| Crystal | Space group | Case | Theory | Remark | Result |
|---|---|---|---|---|---|
| Ag2CdSnS4 | #6 | neutral Ag self-interstitial (Ag_i), 32 atoms per supercell, pure elements as reference | optB86b-vdW | doubtful: it includes the strain energy of another functional's geometry | ΔEf 0.5 eV |
| Tl3LaY2Se6 | #12 | - | r²SCAN+rVV10 shifted to the HSE06 gap | - | RI (long-wavelength limit) 2.70; clamped-ion dielectric permittivity ε(∞) 7.31; index of refraction n for 589 nm light 2.96; long-wavelength refractive-index anisotropy 0.073; birefringence value (Δn) at λ = 589 nm 0.100; direct-transition absorption onset at α = 1 × 10⁴ cm⁻¹ 2.83 eV |